DFT results

Hf₇B₄C₄ (space group No. 71) was studied in r²SCAN, where its cell volume (Z = 2) equals 365.4 Å³ and its volume per atom equals 12.18 Å³. Ca2PdPt (space group Fm-3m) was studied in HSE, where its volume of the unit cell equals 344.3 Å³ and its number of formula units Z equals 4. Within r2SCAN+rVV10, Rh₃V₂O₁₀ (space group No. 136) is found to have a volume of the unit cell of 301.2 Å³, a number of atoms in the cell of 30 and a volume per atom of 10.04 Å³. Ca₂Ga₃Ge (space group No. 8) was studied in r²SCAN, where its volume of the conventional unit cell equals 254.4 Å³ and its number of atoms in the cell equals 12. Within HISS, Ni3Al (space group I4/mmm) (remark: doubtful: it relaxed to a cell whose proportions differ from the given one's by over 8%) is found to have a conventional cell volume (Z = 2) of 86.79 Å³. Within r²SCAN, Hf₆C₅S (space group No. 12) is found to have a conventional cell volume of 319.0 Å³ and a number of atoms in the cell of 24. Within r²SCAN, BaBi2Ta2O9 (space group I4/mmm) is found to have a cell volume V of 383.9 Å³ and a number of atoms in the cell of 28. Within r²SCAN, CaFeIn (space group I4/mmm) is found to have a unit cell volume of 270.1 Å³, a number of formula units Z of 4 and a volume per atom of 22.51 Å³. Within r²SCAN, PdPt₃Cu₆ (space group No. 11) is found to have a volume of the unit cell (Z = 2) of 261.6 Å³. Within GGA-PBE, EuGd₂Se₄ (space group No. 122) is found to have a unit-cell volume of 702.2 Å³ and a number of atoms in the cell of 28. Within r2SCAN+rVV10, Ba2MgPd (space group R3m) is found to have a cell volume V (hexagonal axes, Z = 3) of 482.0 Å³. Within r2SCAN+D4, Th2Ga (space group I4/mcm) is found to have a unit cell volume of 328.7 Å³, a number of atoms in the cell of 12 and a volume per atom of 27.39 Å³. LaYLiAl (space group P4mm) was studied in PET-OMat-S (machine-learned potential), where its unit cell volume equals 106.1 Å³ and its number of atoms in the cell equals 4. Within GGA-PBEsol, Rb₂Cu₂HfTe₄ (space group No. 12) is found to have a unit cell volume of 513.1 Å³, a number of formula units Z of 2 and a volume per atom of 28.51 Å³. BiMoAsO₆ (space group No. 5) was studied in HSE, where its cell volume (36 atoms) equals 572.4 Å³. Within rigid-ion Morse (force field), Ba₃Zr₂TiO₉ (space group No. 123) is found to have a volume of the conventional unit cell (15 atoms) of 212.5 Å³ and a volume per atom of 14.17 Å³. Within MACE-MPA-0 (machine-learned potential), CdSnSe₂ (space group No. 115) is found to have a volume of the conventional unit cell (4 atoms) of 137.4 Å³. Within vdW-DF3-opt2, TaPO₅ (space group No. 129) is found to have a unit cell volume (Z = 2) of 167.8 Å³. Within SCAN, rock-salt rubidium iodide (space group No. 225) is found to have a conventional cell volume of 398.6 Å³ and a number of atoms in the cell of 8. La₂Ir₂RuNi (space group No. 12) was studied in N12, where its volume of the conventional unit cell (Z = 2) equals 215.5 Å³. YCoMnO₅ (space group No. 15) was studied in r2SCAN+U, where its conventional cell volume (Z = 4) equals 364.2 Å³ and its volume per atom equals 11.38 Å³. CsKTl₂O₂ (space group No. 8) was studied in r²SCAN, where its volume of the unit cell equals 320.4 Å³, its number of formula units Z equals 2 and its volume per atom equals 26.70 Å³. Within optB86b-vdW, ZrTiC2 (space group P2/m) is found to have a unit cell volume of 47.82 Å³ and a number of formula units Z of 1. Within HSE, LaMo₃O₆ (space group No. 2) is found to have a unit-cell volume of 510.8 Å³ and a number of formula units Z of 4. Ta3CN2 (space group Cm) was studied in GGA-PBEsol, where its volume of the unit cell (12 atoms) equals 129.8 Å³. MnCr2O8 (space group P-3) was studied in r2SCAN+rVV10, where its cell volume V (11 atoms) equals 141.5 Å³. Within r²SCAN, Pb₄Hf₃TiO₁₂ (space group No. 6) is found to have a cell volume V of 279.0 Å³ and a number of formula units Z of 1. FeRu₂O₆ (space group No. 136) was studied in r²SCAN, where its unit cell volume equals 187.4 Å³ and its number of atoms in the cell equals 18. Within r2SCANh, wurtzite cadmium(II) sulfide (space group No. 186) is found to have a volume of the unit cell of 101.2 Å³ and a number of formula units Z of 2. Within r²SCAN, KInTe (space group No. 63) is found to have a unit cell volume of 443.9 Å³, a number of formula units Z of 4 and a volume per atom of 36.99 Å³. AlB2-type tantalum diboride (space group No. 191) was studied in GGA-PBE, where its cell volume (Z = 1) equals 27.66 Å³ and its volume per atom equals 9.220 Å³. Within MS-PBEl, MgCu₂SnTe₄ (space group No. 111) is found to have a conventional cell volume (Z = 1) of 240.7 Å³.